With r²SCAN, we obtain for BaSrCa$_{2}$Zn (P4/mmm, #123) a m(Ba) of 0.16 μ_B and a m(Zn) of -0.13 μ_B.

Calculations on CuNpF6 (P-1, #2) with r²SCAN yield a m(Cu) of -0.77 μ_B and a m(Np) of 2.51 μ_B.

With r²SCAN, we obtain for RhPd$_{5}$Au$_{6}$ (Immm, #71) a m(Rh) of 1.02 μ_B.

Calculations on Rb$_{2}$NaNiF$_{6}$ (I4/mmm, #139) with r2SCAN+U yield a m(Ni) of 0.90 μ_B.

Calculations on inverse Heusler Mn$_{2}$NiIn with r²SCAN yield a m(Ni) of 0.08 μ_B.

Calculations on Co$_{2}$NiCu (R-3m, #166) with r²SCAN yield a m(Co) of 1.96 μ_B and a m(Ni) of 0.74 μ_B.

Calculations on Ce$_{3}$BeCrS$_{7}$ (P6$_{3}$, #173) with r²SCAN yield a m(Ce) of 0.97 μ_B.

Calculations on Pd14PtAg (Amm2) with r²SCAN yield a m(Pt) of 0.44 μ_B.

With r2SCAN+U, we obtain for Li2UPuBr8 (P2/m) a m(U) of 2.75 μ_B and a m(Pu) of 4.82 μ_B.

Calculations on CoFe$_{5}$(PO$_{4}$)$_{6}$ (R3, #146) with r2SCAN+U yield a m(Co) of -3.02 μ_B.

Calculations on CsCeTe4 (P4/nbm) with r2SCAN+rVV10 yield a m(Ce) of 0.98 μ_B.

Calculations on BaMg$_{30}$CoO$_{32}$ (P4/mmm, #123) with r2SCAN+U yield a m(Co) of 2.48 μ_B.

With r2SCAN+rVV10, we obtain for C$_{12}$H$_{8}$Br$_{2}$CoN$_{4}$ (Pnnm, #58) a m(Co) of 2.51 μ_B and a m(Br) of 0.10 μ_B.

Calculations on Sc$_{3}$Al (Pm-3m, #221) with r²SCAN yield a m(Sc) of 0.43 μ_B and a m(Al) of -0.06 μ_B.

With r²SCAN, we obtain for Na$_{4}$CePu$_{3}$S$_{8}$ (R-3m, #166) a m(Ce) of 0.99 μ_B and a m(Pu) of 4.75 μ_B.

With r2SCAN+U, we obtain for gadolinium nickelate (GdNiO$_{3}$) (R-3c, #167) a m(Ni) of 1.17 μ_B and a m(O) of -0.08 μ_B.

Calculations on MnPd$_{9}$Al$_{2}$ (P4/mmm, #123) with r²SCAN yield a m(Mn) of 4.13 μ_B.

With r2SCAN+rVV10, we obtain for Tl$_{3}$Sc$_{2}$PaS$_{6}$ (C2/m, #12) a m(Sc) of 0.03 μ_B and a m(Pa) of 0.86 μ_B.

With r2SCAN+U, we obtain for Ce$_{4}$IrBr$_{5}$ (C2/m, #12) a m(Ir) of -0.14 μ_B.

Calculations on Cu$_{3}$MnSe$_{4}$ (I-42m, #121) with r²SCAN yield a m(Mn) of 3.73 μ_B and a m(Se) of -0.18 μ_B.

Calculations on MoRh$_{3}$Pt$_{12}$ (P4/mmm, #123) with r²SCAN yield a m(Mo) of -0.56 μ_B.

Calculations on KNaNpBr$_{6}$ (P-31c, #163) with r2SCAN+U yield a m(Np) of 2.99 μ_B.

Calculations on CoNi$_{5}$Pt$_{2}$ (C2/m, #12) with r²SCAN yield a m(Co) of 2.07 μ_B.

Calculations on K$_{3}$Cu$_{2}$InF$_{9}$ (C2/m, #12) with r2SCAN+U yield a m(Cu) of 0.42 μ_B.